Computed values

[self-consistent phonons (a learned potential corrected by r2SCAN, on DFT's structure as the potential relaxed it when warm)] cubic MgZrF6, temperature: 300: static ω_min in the supercell (SCPH, r2SCAN-corrected ML potential, T = 300 K) = 23 1/cm, lowest cell-doubling ω_static (SCPH, 300 K, r2SCAN-corrected MLP) = 26 1/cm, static frequency of the lowest-lying zone-centre optic mode at room temperature by SCPH with an interatomic potential corrected to the r2SCAN level = 23 1/cm, anharmonicity measure σ at room temperature from SCPH with an r2SCAN-corrected potential = 0.27, equilibrium volume at room temperature (SCPH, r2SCAN-corrected MLIP) = 15.86 Å3/atom, vibrational contribution to the free energy at room temperature by SCPH with an interatomic potential corrected to the r2SCAN level = 15.2 meV per atom
[self-consistent phonons (a learned potential corrected by r2SCAN, on DFT's structure as the potential relaxed it when warm)] rhombohedral PbHgF4 (space group R-3m, no. 166), temperature: 300: static ω_min in the supercell (SCPH, r2SCAN-corrected ML potential, T = 300 K) = 22 1/cm, lowest cell-doubling ω_static (SCPH, 300 K, r2SCAN-corrected MLP) = 34 1/cm, static frequency of the lowest-lying zone-centre optic mode at room temperature by SCPH with an interatomic potential corrected to the r2SCAN level = 49 1/cm, static ω of the lowest optical phonon at Γ (if polar, T = 300 K, SCPH, r²SCAN-corrected ML potential) = 49 1/cm, anharmonicity measure σ^A at room temperature (SCPH, structure relaxed with an r2SCAN-corrected MLIP) = 0.45, equilibrium volume at room temperature (SCPH, r2SCAN-corrected MLIP) = 16.03 Å3/atom